DFT results

crystal  space group  case  theory  remark  formation energy per atom [eV atom⁻¹]
tetragonal Ti₂NbZn  I4/mmm, no. 139  -  r²SCAN  -  -0.08
MgCd2ZnO4  Cm  -  MS-B86bl  doubtful: it includes the strain energy of another functional's geometry  -1.36
CeZrS4  P4/mmm  1 + 1 superlattice  LAK  -  -1.80
cubic MgTiIrIn  F4̄3m, no. 216  -  GGA-PBEsol  -  -0.42
monoclinic Ca₅As₄P₄  C2/m, no. 12  -  PET-OMAD-S (machine-learned potential)  -  -0.89
FePdAs  P4/nmm  -  r²SCAN  -  -0.18
cubic SrLaCdIn  F4̄3m, no. 216  -  r²SCAN  -  -0.50
CaY7  Fm-3m  -  r²SCAN  -  0.10
orthorhombic Sc₄BS₃  Cmmm, no. 65  -  r²SCAN  -  -1.79
triclinic Cu₂NiMn₃(PO₄)₆  P1, no. 1  -  r2SCAN+U  -  -2.01
monoclinic Li₃TaO₄  P2/c, no. 13  -  r²SCAN  -  -2.71
hexagonal BaLa  P6̄m2, no. 187  -  RPA@r2SCAN  doubtful: it includes the strain energy of another functional's geometry  0.19
monoclinic NaBiTi₂O₆  C2/c, no. 15  -  MACE-MPA-0 (machine-learned potential)  -  -2.58
In4NSb2As  Pm  -  SevenNet-l3i5 (machine-learned potential)  -  0.03
orthorhombic LiScPaSe₄  Imma, no. 74  -  r2SCAN+rVV10  -  -1.70
tetragonal TiZn₅Sb  P4/mmm, no. 123  -  PET-OMat-S (machine-learned potential)  -  -0.06